Computed values

* La<sub>7</sub>Sn<sub>3</sub>N<sub>2</sub> (Cmmm): r²SCAN principal EFG component V<sub>zz</sub> at the N site -1.62 ×10²¹ V/m², EFG asymmetry parameter η at the N site 0.63, magnitude of the N quadrupole coupling constant 0.801 MHz, N NQR frequency ν<sub>NQR</sub> (highest line) 0.726 MHz
* NiBSe3 (C2/m): r2SCAN+rVV10 principal EFG component V<sub>zz</sub> at the Ni site 1.70 ×10²¹ V/m², EFG asymmetry parameter η at the Ni site 0.05, magnitude of the Ni quadrupole coupling constant 6.64 MHz, Ni NQR frequency ν<sub>NQR</sub> (highest line) 3.32 MHz, principal EFG component V<sub>zz</sub> at the B site -1.48 ×10²¹ V/m², EFG asymmetry parameter η at the B site 0.02
* ordered FeRh<sub>2</sub>In<sub>0.5</sub>Al<sub>0.5</sub> (P4/mmm): r²SCAN principal EFG component V<sub>zz</sub> at the Al site -0.05 ×10²¹ V/m², EFG asymmetry parameter η at the Al site 0.00, magnitude of the Al quadrupole coupling constant 0.193 MHz, Al NQR frequency ν<sub>NQR</sub> (highest line) 0.058 MHz
* La<sub>4</sub>SiAs<sub>2</sub> (I-42d): r2SCAN+rVV10 principal EFG component V<sub>zz</sub> at the As site 5.38 ×10²¹ V/m², EFG asymmetry parameter η at the As site 0.30, magnitude of the As quadrupole coupling constant 40.4 MHz, As NQR frequency ν<sub>NQR</sub> (highest line) 20.5 MHz
* Fe<sub>2</sub>Ni<sub>3</sub>Pt<sub>2</sub> (C2/m): r²SCAN principal EFG component V<sub>zz</sub> at the Fe site -2.21 ×10²¹ V/m², EFG asymmetry parameter η at the Fe site 0.63
* MgZr<sub>4</sub>In (Cmmm): r²SCAN principal EFG component V<sub>zz</sub> at the Mg site -1.79 ×10²¹ V/m², EFG asymmetry parameter η at the Mg site 0.04, magnitude of the Mg quadrupole coupling constant 8.59 MHz, Mg NQR frequency ν<sub>NQR</sub> (highest line) 2.58 MHz, principal EFG component V<sub>zz</sub> at the In site -9.44 ×10²¹ V/m², EFG asymmetry parameter η at the In site 0.02
* Zr<sub>3</sub>Ru<sub>2</sub>Ga<sub>4</sub> (C2/m): r²SCAN principal EFG component V<sub>zz</sub> at the Ru site 6.09 ×10²¹ V/m², EFG asymmetry parameter η at the Ru site 0.78, magnitude of the Ru quadrupole coupling constant 67.7 MHz, Ru NQR frequency ν<sub>NQR</sub> (highest line) 18.6 MHz
* TbCr<sub>2</sub>Si<sub>2</sub> (I4/mmm): r²SCAN principal EFG component V<sub>zz</sub> at the Cr site 1.94 ×10²¹ V/m², EFG asymmetry parameter η at the Cr site 0.00, magnitude of the Cr quadrupole coupling constant 7.02 MHz, Cr NQR frequency ν<sub>NQR</sub> (highest line) 3.51 MHz, principal EFG component V<sub>zz</sub> at the Si site 1.94 ×10²¹ V/m², EFG asymmetry parameter η at the Si site 0.00
* Sr3SnTe4 (P4/mmm): r2SCAN+rVV10 principal EFG component V<sub>zz</sub> at the Sn site 1.58 ×10²¹ V/m², EFG asymmetry parameter η at the Sn site 0.00
* Sr<sub>2</sub>MgO<sub>2</sub>Cl<sub>2</sub> (I4/mmm): r²SCAN principal EFG component V<sub>zz</sub> at the Cl site 0.97 ×10²¹ V/m², EFG asymmetry parameter η at the Cl site 0.00, magnitude of the Cl quadrupole coupling constant 1.91 MHz, Cl NQR frequency ν<sub>NQR</sub> (highest line) 0.957 MHz
* Li<sub>2</sub>Mg<sub>2</sub>S<sub>6</sub>U (C2/m): r²SCAN principal EFG component V<sub>zz</sub> at the Li site -0.029 ×10²¹ V/m², EFG asymmetry parameter η at the Li site 0.01, magnitude of the Li quadrupole coupling constant 0.028 MHz, Li NQR frequency ν<sub>NQR</sub> (highest line) 0.014 MHz, principal EFG component V<sub>zz</sub> at the Mg site 0.42 ×10²¹ V/m², EFG asymmetry parameter η at the Mg site 0.08
* Li<sub>2</sub>PtAl<sub>2</sub> (R-3m): r²SCAN principal EFG component V<sub>zz</sub> at the Li site -0.10 ×10²¹ V/m², EFG asymmetry parameter η at the Li site 0.00, magnitude of the Li quadrupole coupling constant 0.092 MHz, Li NQR frequency ν<sub>NQR</sub> (highest line) 0.046 MHz, principal EFG component V<sub>zz</sub> at the Al site 2.37 ×10²¹ V/m², EFG asymmetry parameter η at the Al site 0.00
* Mg<sub>2</sub>In<sub>5</sub>Bi<sub>4</sub> (P2/m): r2SCAN+rVV10 principal EFG component V<sub>zz</sub> at the Mg site -0.29 ×10²¹ V/m², EFG asymmetry parameter η at the Mg site 0.37, magnitude of the Mg quadrupole coupling constant 1.38 MHz, Mg NQR frequency ν<sub>NQR</sub> (highest line) 0.403 MHz
* BaMg<sub>2</sub>NiZn (P4/mmm): r²SCAN principal EFG component V<sub>zz</sub> at the Zn site -10.1 ×10²¹ V/m², EFG asymmetry parameter η at the Zn site 0.00, magnitude of the Zn quadrupole coupling constant 29.7 MHz, Zn NQR frequency ν<sub>NQR</sub> (highest line) 8.92 MHz
* FrK<sub>2</sub>Sc(PO<sub>4</sub>)<sub>2</sub> (P-3m1): r²SCAN principal EFG component V<sub>zz</sub> at the Sc site 1.55 ×10²¹ V/m², EFG asymmetry parameter η at the Sc site 0.00, magnitude of the Sc quadrupole coupling constant 8.26 MHz, Sc NQR frequency ν<sub>NQR</sub> (highest line) 1.77 MHz, principal EFG component V<sub>zz</sub> at the P site -2.49 ×10²¹ V/m², EFG asymmetry parameter η at the P site 0.00
* Hg<sub>2</sub>Tl<sub>6</sub>Se<sub>2</sub>S (C2/m): r2SCAN+rVV10 principal EFG component V<sub>zz</sub> at the Se site -7.42 ×10²¹ V/m², EFG asymmetry parameter η at the Se site 0.64, principal EFG component V<sub>zz</sub> at the S site 3.95 ×10²¹ V/m², EFG asymmetry parameter η at the S site 0.70, magnitude of the S quadrupole coupling constant 6.63 MHz, S NQR frequency ν<sub>NQR</sub> (highest line) 3.58 MHz
* MgFe<sub>2</sub>Rh<sub>4</sub>Al (P4/mmm): r²SCAN principal EFG component V<sub>zz</sub> at the Mg site 0.05 ×10²¹ V/m², EFG asymmetry parameter η at the Mg site 0.00, magnitude of the Mg quadrupole coupling constant 0.231 MHz, Mg NQR frequency ν<sub>NQR</sub> (highest line) 0.069 MHz, principal EFG component V<sub>zz</sub> at the Rh site -0.57 ×10²¹ V/m², EFG asymmetry parameter η at the Rh site 0.68
* AcHS (P6<sub>3</sub>/mmc): r²SCAN principal EFG component V<sub>zz</sub> at the S site 0.24 ×10²¹ V/m², EFG asymmetry parameter η at the S site 0.00, magnitude of the S quadrupole coupling constant 0.397 MHz, S NQR frequency ν<sub>NQR</sub> (highest line) 0.198 MHz
* Ca<sub>3</sub>Rh<sub>2</sub>In<sub>3</sub> (P-62m): r²SCAN principal EFG component V<sub>zz</sub> at the In site 9.92 ×10²¹ V/m², EFG asymmetry parameter η at the In site 1, magnitude of the In quadrupole coupling constant 185 MHz, In NQR frequency ν<sub>NQR</sub> (highest line) 28.2 MHz
* Li6NIBr2 (C2/m): r²SCAN principal EFG component V<sub>zz</sub> at the N site 0.75 ×10²¹ V/m², EFG asymmetry parameter η at the N site 0.50, magnitude of the N quadrupole coupling constant 0.372 MHz, N NQR frequency ν<sub>NQR</sub> (highest line) 0.326 MHz, principal EFG component V<sub>zz</sub> at the I site -19.0 ×10²¹ V/m², EFG asymmetry parameter η at the I site 0.18
* ScRuAs (P-62m): r²SCAN principal EFG component V<sub>zz</sub> at the Sc site -1.48 ×10²¹ V/m², EFG asymmetry parameter η at the Sc site 0.69, magnitude of the Sc quadrupole coupling constant 7.88 MHz, Sc NQR frequency ν<sub>NQR</sub> (highest line) 1.60 MHz, principal EFG component V<sub>zz</sub> at the Ru site -1.47 ×10²¹ V/m², EFG asymmetry parameter η at the Ru site 0.71
* CsGaCl3 (P-1): r2SCAN+rVV10 principal EFG component V<sub>zz</sub> at the Cs site 2.41 ×10²¹ V/m², EFG asymmetry parameter η at the Cs site 0.85, magnitude of the Cs quadrupole coupling constant 0.200 MHz, Cs NQR frequency ν<sub>NQR</sub> (highest line) 0.040 MHz, principal EFG component V<sub>zz</sub> at the Ga site -9.83 ×10²¹ V/m², EFG asymmetry parameter η at the Ga site 0.31
* Sr2CuAuAs2 (P-6m2): r²SCAN principal EFG component V<sub>zz</sub> at the Sr site -1.00 ×10²¹ V/m², EFG asymmetry parameter η at the Sr site 0.00, magnitude of the Sr quadrupole coupling constant 7.39 MHz, Sr NQR frequency ν<sub>NQR</sub> (highest line) 1.23 MHz, principal EFG component V<sub>zz</sub> at the Cu site 8.82 ×10²¹ V/m², EFG asymmetry parameter η at the Cu site 0.00
* Ca<sub>3</sub>CuIn<sub>3</sub>Ge<sub>2</sub> (P-62m): r²SCAN principal EFG component V<sub>zz</sub> at the Ca site -0.92 ×10²¹ V/m², EFG asymmetry parameter η at the Ca site 0.63, magnitude of the Ca quadrupole coupling constant 0.910 MHz, Ca NQR frequency ν<sub>NQR</sub> (highest line) 0.187 MHz, principal EFG component V<sub>zz</sub> at the Cu site 0.75 ×10²¹ V/m², EFG asymmetry parameter η at the Cu site 0.00
* Ni6RhIr (P-6m2): r²SCAN principal EFG component V<sub>zz</sub> at the Rh site 0.92 ×10²¹ V/m², EFG asymmetry parameter η at the Rh site 0.00
* Ca<sub>2</sub>FeVO<sub>6</sub> (P2<sub>1</sub>/c): r2SCAN+U principal EFG component V<sub>zz</sub> at the V site -0.53 ×10²¹ V/m², EFG asymmetry parameter η at the V site 0.90, magnitude of the V quadrupole coupling constant 0.664 MHz, V NQR frequency ν<sub>NQR</sub> (highest line) 0.130 MHz
* CrP<sub>2</sub>F (Cmcm): r²SCAN principal EFG component V<sub>zz</sub> at the Cr site -3.74 ×10²¹ V/m², EFG asymmetry parameter η at the Cr site 0.34, magnitude of the Cr quadrupole coupling constant 13.6 MHz, Cr NQR frequency ν<sub>NQR</sub> (highest line) 6.92 MHz, principal EFG component V<sub>zz</sub> at the P site -9.54 ×10²¹ V/m², EFG asymmetry parameter η at the P site 0.46
* Ba<sub>3</sub>Pt<sub>2</sub>InO<sub>9</sub> (P6<sub>3</sub>/mmc): r²SCAN principal EFG component V<sub>zz</sub> at the In site 0.80 ×10²¹ V/m², EFG asymmetry parameter η at the In site 0.00, magnitude of the In quadrupole coupling constant 15.0 MHz, In NQR frequency ν<sub>NQR</sub> (highest line) 2.50 MHz
* LaNi2 (P6/mmm): r²SCAN principal EFG component V<sub>zz</sub> at the La site -8.11 ×10²¹ V/m², EFG asymmetry parameter η at the La site 0.00, magnitude of the La quadrupole coupling constant 40.4 MHz, La NQR frequency ν<sub>NQR</sub> (highest line) 8.66 MHz, principal EFG component V<sub>zz</sub> at the Ni site -1.20 ×10²¹ V/m², EFG asymmetry parameter η at the Ni site 0.00
* Sr<sub>3</sub>Pd<sub>7</sub>Al<sub>2</sub> (R-3m): r²SCAN principal EFG component V<sub>zz</sub> at the Al site -2.95 ×10²¹ V/m², EFG asymmetry parameter η at the Al site 0.00, magnitude of the Al quadrupole coupling constant 10.5 MHz, Al NQR frequency ν<sub>NQR</sub> (highest line) 3.14 MHz
* Zr<sub>2</sub>Ta<sub>4</sub>Ga<sub>3</sub>C<sub>3</sub> (C2/c): r²SCAN principal EFG component V<sub>zz</sub> at the Zr site 1.87 ×10²¹ V/m², EFG asymmetry parameter η at the Zr site 0.85, magnitude of the Zr quadrupole coupling constant 7.97 MHz, Zr NQR frequency ν<sub>NQR</sub> (highest line) 2.16 MHz
* Al<sub>2</sub>SbSe<sub>4</sub> (P4/nnc): r2SCAN+rVV10 principal EFG component V<sub>zz</sub> at the Sb site -35.5 ×10²¹ V/m², EFG asymmetry parameter η at the Sb site 0.00, magnitude of the Sb quadrupole coupling constant 466 MHz, Sb NQR frequency ν<sub>NQR</sub> (highest line) 140 MHz, principal EFG component V<sub>zz</sub> at the Se site -7.47 ×10²¹ V/m², EFG asymmetry parameter η at the Se site 0.65